{"compound": "c-boron phosphide", "lab value": "band gap = 2.0 eV (adamantine, 300 K)", "method": "GW (G₀W₀@PBE)", "calculated bandgap energy [eV]": 1.9}
{"compound": "LaB6", "space_group": "Pm-3m", "lab value": "highest zone-centre phonon = 1256 cm⁻¹ (single crystal, A1g mode, highest of the Raman-active modes, Raman scattering)", "method": "DFT-PBEsol", "remark": "without LO-TO splitting", "highest optical phonon frequency at Γ [cm-1]": 1293}
{"compound": "Gd3B2N4", "space_group": "Immm", "method": "PBEsol, Reuss's bound at 300 K", "BR (300 K, PBEsol) [GPa]": 155.5}
{"compound": "crystal of germanium grown at 880 °C with gallium impurities at a density of 10^19.84 cm⁻³", "method": "VASP (PBEsol with hybrid band edges)", "remark": "in holes, at the solubility limit", "log10 doping limit (cm⁻³)": 20.65}